With r²SCAN+rVV10, we obtain for Au3P4Sc2 in P4/mmm a volume of the conventional unit cell (Z = 1) of 171.5 Å³.
With r²SCAN, we obtain for RuSn2Zr6 in P-62m a conventional cell volume of 196.9 Å³, a number of formula units Z of 1 and a volume per atom of 21.88 Å³.
Calculations on S3SrTe in P2_12_12_1 with r²SCAN yield a cell volume (20 atoms) of 562.0 Å³ and a volume per atom of 28.10 Å³.
Calculations on delta-Ni3Ta with DFT-LDA yield a cell volume (8 atoms) of 92.73 Å³ and a volume per atom of 11.59 Å³.
Calculations on AlBaCuSi2 in I-4m2 with GGA-PBEsol yield a unit cell volume (10 atoms) of 192.1 Å³.
With BLYP, we obtain for indium(III) nitride in F-43m a volume of the conventional unit cell of 137.3 Å³, a number of atoms in the cell of 8 and a volume per atom of 17.16 Å³.
Calculations on Ag16Cd8Ge7PtS32 in P1 with r²SCANh yield a volume of the unit cell (64 atoms) of 1464 Å³.
With GGA-PBEsol, we obtain for NiSb2W in P6_3/mmc a cell volume (8 atoms) of 147.1 Å³.